We ran PBEsol+DMFT on monoclinic CoMnNi2Te8 (C2/m) (remark: not the ground state) and found that its largest long-lived d-shell local moment in the paramagnetic state is 3.192 μ_B and its maximum instantaneous local moment of a d shell is 3.409 μ_B.

When tetragonal AlAs3In2 (I-4m2) is calculated with HSEsol, the static dielectric constant ε0 is 12.5.

We ran r²SCAN+rVV10 shifted to the HSE06 gap on rhombohedral Cu3SeTaTe3 (R3m) and found that its calculated offset of the absorption onset above the band gap is 0.72 eV, its direct absorption edge (α = 10 μm⁻¹) is 2.68 eV, its α at 589 nm (direct transitions only) is 0.00 per μm and its ideal solar conversion efficiency of a 0.5 micron thick PV cell without phonon-assisted absorption is 9.3 %.

We ran r²SCAN on orthorhombic PdSn3Y4 (Pmm2) and found that its shortest Pd–Sn bond length is 2.87 Å, its shortest Y–Pd bond length is 2.96 Å, its distance between nearest tin atoms is 3.01 Å and its shortest Y–Sn bond length is 3.11 Å.

When Li(Ca) in monoclinic BiCa2GaO6 (P21/c) is calculated with DD-RSH-CAM, the (0/+3) charge transition level above the VBM is 1.68 eV, the (0/+3) charge transition level below the CBM is 1.93 eV, the acceptor ionization energy (-1/0) is 1.83 eV and the (-1/0) charge transition level below the CBM is 1.78 eV.

We ran r²SCAN+rVV10 with HSE06 band edges on Sb(i) in triclinic PS4Sb (P-1) (in the growth that favours it most) (remark: further charges may be stable) and found that its defect formation energy with EF halfway between the VBM and CBM is 1.73 eV.

We ran r²SCAN on the Sb 3d core level of BiSb3Te6 (R-3m) (reference: antimony, in space group 166) and found that its binding energy with respect to the top of the valence band is 528.70 eV, its core-level ΔEb is 0.50 eV, its initial-state shift is 0.24 eV and its final-state screening contribution to the chemical shift is 0.26 eV.

When tetragonal Ni5SbSn (P4/mmm) is calculated with r²SCAN+SOC, the calculated band gap Eg is 0.00 eV.